crystal, symmetry, functional, reflectance (450 nm) [%], reflectance (550 nm) [%], reflectance (633 nm) [%], reflectance (650 nm) [%]
La2Cu2In3, C2/m, r2SCAN, 54, 58, 60, 60
ScRh₄CuAl₂, P4/mmm, r2SCAN, 51, 55, 50, 50
Pd2Au3, Cmcm, r2SCAN, 53, 58, 61, 61
LaCo2C2, I4/mmm, r2SCAN, 48, 53, 54, 55